Compound  Space group  Functional  Remark  Result
zinc-blende CuBr  -  r²SCAN  -  unit-cell volume (8 atoms) 180.9 Å³
tetragonal NdNiAs2  P4/nmm, #129  r²SCAN  -  volume of the unit cell (Z = 2) 156.2 Å³
witherite (BaCO3)  -  r²SCAN  -  unit cell volume (20 atoms) 305.2 Å³
tetragonal Cu4Au4Te  P4/nmm, #129  r²SCAN  -  unit cell volume (18 atoms) 289.4 Å³; volume per atom 16.08 Å³
CuAu-ordered Ga0.5Al0.5N  P-4m2, #115  MS2  -  unit cell volume 44.54 Å³; number of atoms in the cell 4
tetragonal CaMgAg4Au  I-4m2, #119  r2SCAN+D3(BJ)-ATM+SOC  -  conventional cell volume 269.7 Å³; number of atoms in the cell 14
tetragonal Ti5WCo4  P4/mmm, #123  r²SCAN  -  volume of the conventional unit cell (10 atoms) 135.3 Å³
Y2SSeH2  P-3m1  SCAN  -  conventional cell volume 95.14 Å³; number of atoms in the cell 6; volume per atom 15.86 Å³
tetragonal Ba2HfPbO6  P4/mmm, #123  SevenNet-l3i5 (machine-learned potential)  -  unit cell volume (10 atoms) 156.3 Å³
Zr2MnRu5B2  P4/mbm  r²SCAN  -  unit cell volume 266.0 Å³; number of atoms in the cell 20
Ti2GeSi3  C2221  r²SCAN  -  unit-cell volume 346.3 Å³; number of formula units Z 4
anatase HfO2  -  LDA  -  unit cell volume (12 atoms) 159.7 Å³
trigonal ScLuO3  P3m1, #156  PBEsol  -  cell volume 57.73 Å³; number of atoms in the cell 5
tetragonal RbNaS  P4/nmm, #129  PBEsol  -  cell volume (6 atoms) 163.1 Å³
hcp Co  P63/mmc  r²SCAN  -  unit cell volume (2 atoms) 21.24 Å³
orthorhombic SrS3  Aea2, #41  HSE06  -  volume of the unit cell (Z = 4) 406.8 Å³
tetragonal CuIn3N2S2  P-4m2, #115  TM  -  cell volume (Z = 1) 145.0 Å³
trigonal Zr3Cu4Zn2  P-3m1, #164  r²SCAN  -  conventional cell volume (9 atoms) 141.4 Å³
monoclinic AlIn3B4Sb6As2  Cm, #8  rev-vdW-DF2  -  conventional cell volume 772.4 Å³; number of atoms in the cell 32
Pb2STe  P-1  PBEsol  -  conventional cell volume 232.9 Å³; number of formula units Z 2
hexagonal TaInS2  P-6m2, #187  TM  -  conventional cell volume (Z = 1) 81.14 Å³
rhombohedral YZrPSe  R3m, #160  PBEsol  -  cell volume V (hexagonal axes) 248.4 Å³; number of formula units Z 3
Sc2AsSb  C2/m  rev-vdW-DF2  -  volume of the conventional unit cell (8 atoms) 182.9 Å³
WTa2Pt  P4/mmm  EAM (force field)  doubtful: it relaxed to a cell whose proportions differ from the given one's by over 8%  cell volume V 68.62 Å³; number of formula units Z 1
trigonal CdHgTe2  P3m1, #156  PBEsol  -  volume of the conventional unit cell 141.8 Å³; number of formula units Z 1
CaF2-type PtGa2  -  r²SCAN  -  cell volume 208.7 Å³; number of atoms in the cell 12
hexagonal Cs2K2PdPt  P-6m2, #187  r²SCAN  -  conventional cell volume (Z = 1) 212.2 Å³
tetragonal La2MnO4  I4/mmm, #139  PBEsol  -  volume of the conventional unit cell (Z = 2) 196.5 Å³; volume per atom 14.03 Å³
hexagonal Cu3MnScHfO6  P6_322, #182  r2SCAN+U  -  unit cell volume 312.5 Å³; number of atoms in the cell 24; volume per atom 13.02 Å³
orthorhombic ordered Cd0.5Hg0.5S  Pmn2_1, #31  r²SCAN  -  unit cell volume 205.6 Å³; number of atoms in the cell 8
tetragonal Ca2SnPbAsP  P4mm, #99  PBEsol  -  unit-cell volume 159.1 Å³; number of formula units Z 1
rhombohedral Y2Ir3Si  R-3m, #166  r²SCAN  -  unit cell volume (hexagonal axes, 18 atoms) 312.1 Å³